According to DFT-r2SCAN, orthorhombic Ag<sub>2</sub>InLa<sub>2</sub> (Cmmm) has an E<sub>hull</sub> of 0.0 meV atom⁻¹, a cohesive energy of 3.65 eV atom⁻¹, a density of states at the Fermi energy of 0.77 per eV per atom, an unrenormalized Sommerfeld coefficient γ<sub>0</sub> of 9.05 mJ/(mol K²) and a ρ of 7.56 g/cm³. At the DFT-r2SCAN level, monoclinic Co<sub>2</sub>Ge<sub>4</sub>Tb<sub>3</sub> (C2/m) shows an E<sub>hull</sub> of 16 meV atom⁻¹, a density of states at the Fermi energy of 0.46 per eV per atom, an unrenormalized Sommerfeld coefficient γ<sub>0</sub> of 9.72 mJ/(mol K²), a ρ of 8.65 g/cm³ and a total magnetic moment μ<sub>tot</sub> excluding 4f electrons of 0.00 μB per formula unit. At the DFT-r2SCAN level, cubic AuGa<sub>12</sub>Sc<sub>4</sub> (Im-3m) shows an E<sub>hull</sub> of 35 meV atom⁻¹, a cohesive energy of 3.63 eV atom⁻¹, a density of states at the Fermi energy of 0.37 per eV per atom, an unrenormalized Sommerfeld coefficient γ<sub>0</sub> of 15.0 mJ/(mol K²), a ρ of 6.84 g/cm³ and a formation energy per atom including spin-orbit coupling of -0.483 eV atom⁻¹. At the DFT-r2SCAN level, orthorhombic Ag<sub>6</sub>AuZn (Amm2) shows an E<sub>hull</sub> of 27 meV atom⁻¹, a cohesive energy of 2.80 eV atom⁻¹, a density of states at the Fermi energy of 0.28 per eV per atom, an unrenormalized Sommerfeld coefficient γ<sub>0</sub> of 5.28 mJ/(mol K²), a ρ of 11.16 g/cm³ and a formation energy per atom including spin-orbit coupling of -0.037 eV atom⁻¹. At the DFT-r2SCAN level, orthorhombic MoV<sub>15</sub> (Cmmm) shows an E<sub>hull</sub> of 14 meV atom⁻¹, a cohesive energy of 4.75 eV atom⁻¹, a density of states at the Fermi energy of 1.45 per eV per atom, an unrenormalized Sommerfeld coefficient γ<sub>0</sub> of 54.9 mJ/(mol K²) and a ρ of 6.59 g/cm³. At the DFT-r2SCAN level, YZr2In (P4/mmm) shows an E<sub>hull</sub> of 127 meV atom⁻¹, a cohesive energy of 4.69 eV atom⁻¹, a density of states at the Fermi energy of 0.88 per eV per atom, an unrenormalized Sommerfeld coefficient γ<sub>0</sub> of 8.32 mJ/(mol K²) and a ρ of 6.62 g/cm³. At the DFT-r2SCAN level, hexagonal PdRh<sub>5</sub>Sn<sub>3</sub> (P6<sub>3</sub>/mcm) shows an E<sub>hull</sub> of 37 meV atom⁻¹, a cohesive energy of 4.93 eV atom⁻¹, a density of states at the Fermi energy of 0.85 per eV per atom, an unrenormalized Sommerfeld coefficient γ<sub>0</sub> of 18.09 mJ/(mol K²), a ρ of 11.29 g/cm³ and a formation energy per atom including spin-orbit coupling of -0.362 eV atom⁻¹. According to DFT-r2SCAN, orthorhombic B<sub>2</sub>HfMo (Amm2) has an E<sub>hull</sub> of 42 meV atom⁻¹, a cohesive energy of 6.86 eV atom⁻¹, a density of states at the Fermi energy of 0.12 per eV per atom, an unrenormalized Sommerfeld coefficient γ<sub>0</sub> of 1.16 mJ/(mol K²), a ρ of 10.78 g/cm³ and a formation energy per atom including spin-orbit coupling of -0.770 eV atom⁻¹. At the DFT-r2SCAN level, trigonal Ag<sub>2</sub>Ga<sub>4</sub>Mg<sub>3</sub>Zn<sub>2</sub> (P-3m1) shows an E<sub>hull</sub> of 73 meV atom⁻¹, a cohesive energy of 2.36 eV atom⁻¹, a density of states at the Fermi energy of 0.30 per eV per atom, an unrenormalized Sommerfeld coefficient γ<sub>0</sub> of 7.7 mJ/(mol K²) and a ρ of 5.75 g/cm³. According to DFT-r2SCAN, tetragonal Hf<sub>2</sub>InZn<sub>2</sub> (P4/mbm) has an E<sub>hull</sub> of 49 meV atom⁻¹, a cohesive energy of 3.86 eV atom⁻¹, a density of states at the Fermi energy of 0.32 per eV per atom, an unrenormalized Sommerfeld coefficient γ<sub>0</sub> of 3.80 mJ/(mol K²), a ρ of 10.87 g/cm³ and a formation energy per atom including spin-orbit coupling of -0.244 eV atom⁻¹. At the DFT-r2SCAN level, orthorhombic CoGe<sub>2</sub>Rh (Pmc2<sub>1</sub>) shows an E<sub>hull</sub> of 25 meV atom⁻¹, a cohesive energy of 4.79 eV atom⁻¹, a density of states at the Fermi energy of 0.24 per eV per atom, an unrenormalized Sommerfeld coefficient γ<sub>0</sub> of 2.28 mJ/(mol K²) and a ρ of 9.08 g/cm³. At the DFT-r2SCAN level, tetragonal BCuInRh<sub>2</sub> (P4/mmm) shows an E<sub>hull</sub> of 59 meV atom⁻¹, a cohesive energy of 4.99 eV atom⁻¹, a density of states at the Fermi energy of 0.24 per eV per atom, an unrenormalized Sommerfeld coefficient γ<sub>0</sub> of 2.80 mJ/(mol K²) and a ρ of 9.72 g/cm³. According to DFT-r2SCAN, tetragonal Ga<sub>3</sub>GeRhY (I4mm) has an E<sub>hull</sub> of 56 meV atom⁻¹, a cohesive energy of 4.31 eV atom⁻¹, a density of states at the Fermi energy of 0.25 per eV per atom, an unrenormalized Sommerfeld coefficient γ<sub>0</sub> of 3.54 mJ/(mol K²) and a ρ of 7.14 g/cm³. At the DFT-r2SCAN level, tetragonal Fe<sub>2</sub>TaTi (P4/mmm) shows an E<sub>hull</sub> of 35 meV atom⁻¹, a cohesive energy of 5.62 eV atom⁻¹, a density of states at the Fermi energy of 0.53 per eV per atom, an unrenormalized Sommerfeld coefficient γ<sub>0</sub> of 5.00 mJ/(mol K²), a ρ of 10.26 g/cm³ and a formation energy per atom including spin-orbit coupling of -0.138 eV atom⁻¹. At the DFT-r2SCAN level, tetragonal Ag<sub>3</sub>Au<sub>4</sub>Mg (I4/mmm) shows an E<sub>hull</sub> of 13 meV atom⁻¹, a cohesive energy of 3.22 eV atom⁻¹, a density of states at the Fermi energy of 0.27 per eV per atom, an unrenormalized Sommerfeld coefficient γ<sub>0</sub> of 5.20 mJ/(mol K²), a ρ of 13.63 g/cm³ and a formation energy per atom including spin-orbit coupling of -0.222 eV atom⁻¹. At the DFT-r2SCAN level, monoclinic Co<sub>2</sub>Fe<sub>3</sub>V (C2/m) shows an E<sub>hull</sub> of 85 meV atom⁻¹, a cohesive energy of 4.79 eV atom⁻¹, a density of states at the Fermi energy of 0.57 per eV per atom, an unrenormalized Sommerfeld coefficient γ<sub>0</sub> of 8.04 mJ/(mol K²) and a ρ of 7.97 g/cm³. According to DFT-r2SCAN, trigonal IrMg<sub>6</sub>Pt<sub>2</sub> (P-3m1) has an E<sub>hull</sub> of 82 meV atom⁻¹, a cohesive energy of 3.73 eV atom⁻¹, a density of states at the Fermi energy of 0.33 per eV per atom, an unrenormalized Sommerfeld coefficient γ<sub>0</sub> of 7.02 mJ/(mol K²), a ρ of 8.01 g/cm³ and a formation energy per atom including spin-orbit coupling of -0.509 eV atom⁻¹. According to DFT-r2SCAN, orthorhombic GaTi<sub>6</sub>V (Amm2) has an E<sub>hull</sub> of 45 meV atom⁻¹, a cohesive energy of 4.58 eV atom⁻¹, a density of states at the Fermi energy of 0.80 per eV per atom, an unrenormalized Sommerfeld coefficient γ<sub>0</sub> of 15.12 mJ/(mol K²) and a ρ of 5.04 g/cm³. At the DFT-r2SCAN level, tetragonal Fe<sub>2</sub>IrZn (P4/mmm) shows an E<sub>hull</sub> of 61 meV atom⁻¹, a cohesive energy of 4.63 eV atom⁻¹, a density of states at the Fermi energy of 0.44 per eV per atom, an unrenormalized Sommerfeld coefficient γ<sub>0</sub> of 4.12 mJ/(mol K²), a ρ of 11.8 g/cm³ and a formation energy per atom including spin-orbit coupling of -0.141 eV atom⁻¹. At the DFT-r2SCAN level, tetragonal AlFe<sub>2</sub> (I4<sub>1</sub>/amd) shows an E<sub>hull</sub> of 48 meV atom⁻¹, a cohesive energy of 4.49 eV atom⁻¹, a density of states at the Fermi energy of 0.47 per eV per atom, an unrenormalized Sommerfeld coefficient γ<sub>0</sub> of 3.33 mJ/(mol K²) and a ρ of 6.16 g/cm³. According to DFT-r2SCAN, tetragonal B<sub>2</sub>Ru<sub>5</sub>SiTa<sub>2</sub> (P4/mbm) has an E<sub>hull</sub> of 0.0 meV atom⁻¹, a cohesive energy of 7.13 eV atom⁻¹, a density of states at the Fermi energy of 0.29 per eV per atom, an unrenormalized Sommerfeld coefficient γ<sub>0</sub> of 6.9 mJ/(mol K²), a ρ of 12.21 g/cm³ and a formation energy per atom including spin-orbit coupling of -0.681 eV atom⁻¹. According to DFT-r2SCAN, tetragonal FeInNNi<sub>2</sub> (P4/mmm) has an E<sub>hull</sub> of 49 meV atom⁻¹, a cohesive energy of 4.35 eV atom⁻¹, a density of states at the Fermi energy of 0.20 per eV per atom, an unrenormalized Sommerfeld coefficient γ<sub>0</sub> of 2.40 mJ/(mol K²) and a ρ of 8.70 g/cm³. According to DFT-r2SCAN, monoclinic CSi<sub>12</sub>Ti<sub>20</sub> (P2/m) has an E<sub>hull</sub> of 1 meV atom⁻¹, a cohesive energy of 5.60 eV atom⁻¹, a density of states at the Fermi energy of 0.54 per eV per atom, an unrenormalized Sommerfeld coefficient γ<sub>0</sub> of 41.6 mJ/(mol K²) and a ρ of 4.42 g/cm³. According to r²SCAN+rVV10, TaTeSe (P3m1) has an E<sub>hull</sub> of 50 meV atom⁻¹, a cohesive energy of 5.15 eV atom⁻¹, a density of states at the Fermi energy of 0.63 per eV per atom, an unrenormalized Sommerfeld coefficient γ<sub>0</sub> of 4.44 mJ/(mol K²), a ρ of 8.72 g/cm³ and a formation energy per atom including spin-orbit coupling of -0.628 eV atom⁻¹.